Simulation summary

S1 Sb1 Sc2(111) in Pnma
functional: r²SCAN
remark: on (111), next to Sc
kinetic barrier to dissociation of surface-bound NH3 with the r2SCAN meta-GGA: 0.78 eV
r2SCAN final-state (FS) energy of NH3 split into neighbouring adsorbates: -1.96 eV
DFT-r2SCAN transition-state energy for bond cleavage in NH3: -0.515 eV

Ca2 Li3(111) in Fdd2
functional: r²SCAN
remark: on the Li2Ca side of (111), N next to Ca and Li, H to Ca
kinetic barrier to dissociation of surface-bound NH3 with the r2SCAN meta-GGA: 0.91 eV
r2SCAN activation energy for NH3 dissociation from the gas phase: 0.10 eV
DFT-r2SCAN transition-state energy for bond cleavage in NH3: 0.095 eV